La<sub>2</sub>Rh<sub>3</sub>Cu<sub>7</sub> in P2/m, #10 was studied in r2SCAN meta-GGA, where its nearest neighbours (Cu–Cu) equals 2.46 Å, its nearest neighbours (Rh–Cu) equals 2.54 Å and its nearest neighbours (La–Cu) equals 2.92 Å.

Ca<sub>4</sub>P<sub>6</sub>O<sub>19</sub> in P-1, #2 was studied in r2SCAN meta-GGA, where its nearest neighbours (P–O) equals 1.47 Å and its nearest neighbours (Ca–O) equals 2.21 Å.

Within r2SCAN+rVV10, BaAl<sub>2</sub>Br<sub>8</sub> in P2/c, #13 is found to have a nearest neighbours (Al–Br) of 2.31 Å and a nearest neighbours (Ba–Br) of 3.30 Å.

KVTeO6 in P-31c was studied in r2SCAN meta-GGA, where its nearest neighbours (V–O) equals 1.88 Å, its nearest neighbours (Te–O) equals 1.93 Å and its nearest neighbours (K–O) equals 2.76 Å.

C<sub>28</sub>H<sub>12</sub>F<sub>4</sub>N<sub>4</sub>O<sub>2</sub>S<sub>2</sub> in P-1, #2 was studied in r2SCAN+rVV10, where its nearest neighbours (C–H) equals 1.08 Å, its nearest neighbours (C–N) equals 1.16 Å, its nearest neighbours (C–F) equals 1.33 Å, its nearest neighbours (C–O) equals 1.34 Å, its nearest neighbours (C–C) equals 1.36 Å and its nearest neighbours (C–S) equals 1.73 Å.

Within r2SCAN meta-GGA, Ca<sub>2</sub>Rh<sub>3</sub>IrP<sub>4</sub> in P-4m2, #115 is found to have a nearest neighbours (Rh–P) of 2.33 Å, a nearest neighbours (Ir–P) of 2.43 Å and a nearest neighbours (Ca–P) of 3.07 Å.

CsSeO<sub>2</sub>Cl in P2<sub>1</sub>/m, #11 was studied in r2SCAN meta-GGA, where its nearest neighbours (Se–O) equals 1.64 Å, its nearest neighbours (Se–Cl) equals 2.53 Å and its nearest neighbours (Cs–O) equals 3.20 Å.

Within r2SCAN+rVV10, C<sub>18</sub>H<sub>16</sub>CuNa<sub>2</sub>O<sub>16</sub> in P-1, #2 is found to have a nearest neighbours (H–O) of 0.97 Å, a nearest neighbours (H–C) of 1.08 Å, a nearest neighbours (C–O) of 1.22 Å, a nearest neighbours (C–C) of 1.38 Å, a nearest neighbours (Cu–O) of 1.95 Å and a nearest neighbours (Na–O) of 2.38 Å.

Within r2SCAN+rVV10, Tl<sub>2</sub>CaGeBr<sub>6</sub> in R3, #146 is found to have a nearest neighbours (Ge–Br) of 2.77 Å, a nearest neighbours (Ca–Br) of 2.84 Å and a nearest neighbours (Tl–Br) of 3.28 Å.

Sr<sub>9</sub>Cr<sub>5</sub>O<sub>18</sub> in Cmc2<sub>1</sub>, #36 was studied in r2SCAN+U, where its nearest neighbours (Cr–O) equals 1.78 Å and its nearest neighbours (Sr–O) equals 2.35 Å.

Sb2S3 in C2/m was studied in r2SCAN+rVV10, where its nearest neighbours (Sb–S) equals 2.45 Å.

Fe<sub>2</sub>Co<sub>3</sub> in C2/m, #12 was studied in r2SCAN meta-GGA, where its nearest neighbours (Fe–Co) equals 2.42 Å and its nearest neighbours (Co–Co) equals 2.45 Å.

Within r2SCAN meta-GGA, Nb<sub>2</sub>AuZn in P2<sub>1</sub>/m, #11 is found to have a nearest neighbours (Nb–Zn) of 2.67 Å and a nearest neighbours (Au–Zn) of 2.69 Å.

Within r2SCAN meta-GGA, RbCuCl<sub>2</sub>F in I4/mcm, #140 is found to have a nearest neighbours (Cu–F) of 1.94 Å, a nearest neighbours (Cu–Cl) of 2.24 Å and a nearest neighbours (Rb–Cl) of 3.30 Å.

HgS in Fddd, #70 was studied in r2SCAN+rVV10, where its nearest neighbours (Hg–S) equals 2.38 Å.

Ca<sub>6</sub>PtAg<sub>5</sub> in Cmmm, #65 was studied in r2SCAN meta-GGA, where its nearest neighbours (Ca–Pt) equals 3.05 Å and its nearest neighbours (Ca–Ag) equals 3.10 Å.